{"formula": "FeSeS", "sg": "P2/m", "xc": "r2SCAN", "elastic stiffness constant C44 [GPa]": 88.2, "elastic stiffness constant C55 [GPa]": 118, "elastic stiffness constant C66 [GPa]": 122, "elastic stiffness constant C15 [GPa]": 13.6, "elastic stiffness constant C25 [GPa]": 0.1, "elastic stiffness constant C35 [GPa]": -5.4}
{"formula": "Zn4Cu2Sr9O14", "sg": "C2/m", "case": "Sr vacancy, on the 4i (0.19, 0, 0.07) site", "xc": "HSE06", "remark": "further charges may be stable", "(−/2−) charge transition level above the VBM [eV]": 1.06, "(−/2−) charge transition level below the CBM [eV]": 2.57}